DFT results

At the PBEsol+DMFT level, hexagonal FGT (space group P63/mmc) shows a largest lasting moment of a d shell in the paramagnet of 1.998 μB, a largest instantaneous moment of a d shell of 2.442 μB and a mass enhancement of the quasiparticles of 3.712. At the r²SCAN+rVV10 level, a C15 MgCu2(100)/monoclinic ZnAs2(100) junction (remark: this method failed a lab check: work of separation) shows a work of separation of 1.29 J/m². According to LDA, SnC (space group P3m1) (+0.8% biaxial strain in the (0001) plane) has a calculated smallest direct gap of 0.765 eV. At the an independent-particle absorption spectrum (r²SCAN, shifted to HSE06's gap) level, rhombohedral Tl11Nb3O12(TeO3) (space group R3) shows a calculated height of the onset of absorption above the band gap of 0.20 eV, a birefringence at 589 nm of 0.012 and a refractive index at 589 nm of 2.17. According to PET-MAD-S 1.6 (machine-learned potential), a neutral missing Hf atom in tetragonal HfRu2In (space group P4/mmm) (32-atom cell, from the pure elements) has a formation energy of 5.53 eV. At the r2SCAN level, hexagonal aluminum iodate (space group P63) shows a calculated least direct gap of 4.08 eV and a calculated band gap with spin-orbit coupling of 3.91 eV. At the r²SCAN with spin–orbit coupling level, tetragonal TaNi14In (space group P4/mmm) shows a spin magnetisation of 0.42 T. At the HSE06 level, orthorhombic CsTl2AsO4 (space group Imm2) shows a calculated least direct gap of 3.71 eV, a calculated band gap with spin-orbit coupling of 3.61 eV and a calculated least direct gap with spin-orbit coupling of 3.61 eV. At the HSE06 level, a C-for-N substitution next to a missing Ga atom in wurtzite gallium nitride (space group P63mc) (remark: C_N–v_Ga can rearrange into a lower defect) shows a binding energy (positive if they attract) (Fermi level at the conduction band's bottom) of -1.25 eV. At the r2SCAN level, YCrGa5 (space group P4/mmm) shows a shear modulus of 49.1 GPa, a Young's modulus of 121 GPa, a Poisson ratio of 0.23, a density of 6.33 g/cm³, a hydrostatic bulk modulus of 75.4 GPa and a universal anisotropy index of 0.47. At the r2SCAN level, rhombohedral Pt2Cu2Ge (space group R-3m) shows a unscreened plasma energy of free electrons of 5.84 eV, a least unscreened plasma energy over polarisations of 4.39 eV, a lowest plasmon of 14.24 eV, a plasmonic quality −ε1/ε2 at 633 nm of 0.47, a sunlight absorbed by an opaque piece of 40 % and a daylight through a 10 nm film of 33 %. At the r2SCAN level, LiAsSe2 (space group Cc) (remark: signs depend on the cell's orientation) shows an electrons' part of the Pockels coefficient (r33) of -9.61 pm/V, an electrons' part of the Pockels coefficient (r23) of 1.19 pm/V, an electrons' part of the Pockels coefficient (r31) of 4.08 pm/V, an electrons' part of the Pockels coefficient (r51) of -4.60 pm/V, an electrons' part of the Pockels coefficient (r53) of 3.90 pm/V and an electrons' part of the Pockels coefficient (r13) of -4.13 pm/V.